Simulation summary

With r2SCAN+U, we obtain for CaNiF$_{4}$ (space group C2/c, monoclinic) an average net Bader charge per Ca atom of 1.69 e, an average net Bader charge per Ni atom of 1.50 e and an average net Bader charge per F atom of -0.80 e.
With r2SCAN+rVV10, we obtain for Y6SiP2Te3 (space group C2/m) an average interband ε₂ between 800 and 2500 nm of 1.9.